- melt-quenched amorphous In–Ga–Zn–O (14.3 at.% In, 14.3 at.% Ga, 14.3 at.% Zn and 57.1 at.% O), Ir on the Ga site (Ir_Ga), average over sites: hybrid DFT (HSE06) (remark: this method missed its lab check; a learned potential made the glass) ε_vert(-1→0) − E_VBM 1.78 eV, vertical (Franck–Condon) -1 → 0 transition level below the CBM 0.89 eV, ε_vert(-2→-1) − E_VBM 2.17 eV, vertical (Franck–Condon) -2 → -1 transition level below the CBM 0.52 eV